With DD-RSH-CAM, we obtain for substitutional S on the N site (S_N) in Zr3O3N2 (space group Cm) (2a site at (0.09, 0, 0.18)) (remark: further charges may be stable) a (+/0) level relative to the valence band maximum of 4.34 eV and a (+/0) level's depth below the conduction band minimum of 0.25 eV.
With HSE06, we obtain for the N–Mg complex (N_O–Mg_Al) in theta-alumina a (2+/+) level relative to the valence band maximum of 0.69 eV, a (2+/+) level's depth below the conduction band minimum of 5.88 eV, a (+/0) level relative to the valence band maximum of 1.53 eV, a (+/0) level's depth below the conduction band minimum of 5.04 eV, a (0/-) level relative to the valence band maximum of 1.92 eV and a (0/-) level's depth below the conduction band minimum of 4.65 eV.
With r2SCAN with HSE06 band edges, we obtain for substitutional Sb on the Te site (Sb_Te) in Be5Te3Se2 (space group I-4m2) (Wyckoff 2c, x = 0, y = 0.5, z = 0.25) (remark: further charges may be stable) a (0/-) level relative to the valence band maximum of 0.85 eV and a (0/-) level's depth below the conduction band minimum of 1.81 eV.
Calculations on an In vacancy defect (Vac_In) in InAl2Sb3 (space group Cc) with r2SCAN+rVV10 with HSE06 band edges yield a (2-/3-) level relative to the valence band maximum of 0.80 eV and a (2-/3-) level's depth below the conduction band minimum of 0.82 eV.